Calculated properties

Within r²SCAN + spin-orbit coupling, conduction electrons in InTiSbO6 (P-31c, #163) is found to have a peak τ-scaled power factor σS²/τ at 300 K of 25 ×10¹⁰ W/(m K² s), a peak τ-scaled power factor σS²/τ at 600 K of 44 ×10¹⁰ W/(m K² s) and a peak τ-scaled power factor σS²/τ at 900 K of 46 ×10¹⁰ W/(m K² s). Holes in Sb2O2(SO4) (P21212) was studied in r²SCAN + spin-orbit coupling, where its peak τ-scaled power factor σS²/τ at 300 K equals 17 ×10¹⁰ W/(m K² s), its peak τ-scaled power factor σS²/τ at 600 K equals 30 ×10¹⁰ W/(m K² s) and its peak τ-scaled power factor σS²/τ at 900 K equals 36 ×10¹⁰ W/(m K² s).